crystal & symmetry & system & functional & result \\
\hline
monoclinic LaTaO4 & P21/c & electrons & r2SCAN + spin-orbit coupling & maximum power factor divided by relaxation time at room temperature 19 ×10¹⁰ W/(m K² s); maximum power factor divided by relaxation time at 600 K 37 ×10¹⁰ W/(m K² s); maximum power factor divided by relaxation time at 900 K 50 ×10¹⁰ W/(m K² s) \\
Ti$_{7}$Rh & Immm, no. 71 & - & r²SCAN & relative change in magnetic moment per unit volumetric strain, (dM/M)/(dV/V) 3.94 \\